Simulation summary

Compound & Space group & Functional & Volume [Å³ per atom] \\
\hline
Ba$_4$AsSeI$_2$ & P2/m & r²SCAN+rVV10 & 39.7 \\
Ga$_{12}$PoS$_{11}$ & P1 & HSE06+D3 & 21.8 \\
Nb$_3$Cu$_2$ intermetallic & I4/mmm & r2SCAN & 15.7 \\
sodium bismuth magnesium chloride (NaBiMgCl$_6$) & P-31c & r²SCAN+rVV10 & 25.6 \\